Computed values

Task: estimate the DFT-r2SCAN result for PbV$_{2}$O$_{6}$ [C2/c, No. 15].
Answer: unit cell volume 541.4 Å³, number of atoms in the cell 36 and volume per atom 15.04 Å³

Task: estimate the MS-PBEl result for SrCaPt$_{6}$Ga$_{4}$ [P6/mmm, No. 191].
Answer: unit cell volume (12 atoms) 215.2 Å³

Task: estimate the DFT (LDA) result for Mg$_{2}$HfZrAu$_{4}$ [P4/mmm, No. 123].
Answer: unit cell volume 142.1 Å³ and number of formula units Z 1

Q: What does DFT-r2SCAN give for TlSrIO6 [P6322]?
A: The unit cell volume is 277.7 Å³, the number of formula units Z is 2 and the volume per atom is 15.43 Å³.

Task: estimate the DFT-r2SCAN result for YThBeAl$_{2}$Si$_{3}$ [P3m1, No. 156].
Answer: unit cell volume (8 atoms) 156.6 Å³

Task: estimate the r2SCAN+rVV10 result for CaZnOS [P6$_{3}$mc, No. 186].
Answer: unit cell volume 136.4 Å³ and number of atoms in the cell 8

Task: estimate the SevenNet-l3i5 (machine-learned potential) result for LiTaO$_{3}$ [Cmmm, No. 65].
Answer: unit cell volume (Z = 4) 261.9 Å³

Q: What does rVV10 give for K2Hg(CN)4 [Fd-3m]?
A: The unit cell volume (88 atoms) is 2084 Å³ and the volume per atom is 23.68 Å³.

Task: estimate the PET-OMAD-S (machine-learned potential) result for KSnP [P6$_{3}$mc, No. 186].
Answer: unit cell volume (6 atoms) 172.4 Å³

Q: What does DFT-r2SCAN give for ThIrSi [Pnma, No. 62]?
A: The unit cell volume is 232.9 Å³ and the number of atoms in the cell is 12.

Task: estimate the r2SCAN+U+rVV10 result for CaCu$_{3}$Fe$_{2}$Sb$_{2}$O$_{12}$ [Pn-3, No. 201].
Answer: unit cell volume (Z = 2) 419.6 Å³

Task: estimate the r2SCAN+U result for BaLaCrTiO$_{6}$ [Pmma, No. 51].
Answer: unit cell volume (40 atoms) 488.4 Å³

Task: estimate the DFT-r2SCAN result for Mg$_{3}$NiMo$_{4}$N$_{8}$ [P6$_{3}$/mmc, No. 194].
Answer: unit cell volume 307.2 Å³ and number of formula units Z 2

Task: estimate the DFT (LDA) result for LuGe$_{2}$TaO$_{6}$ [Fm-3m, No. 225].
Answer: unit cell volume (Z = 4) 526.9 Å³

Q: What does r2SCAN+rVV10 give for PdZrTe$_{4}$ [P2/m, No. 10]?
A: The unit cell volume is 170.3 Å³ and the number of formula units Z is 1.

Task: estimate the DFT (LDA) result for barite-type KClO$_{4}$.
Answer: unit cell volume 324.2 Å³, number of atoms in the cell 24 and volume per atom 13.51 Å³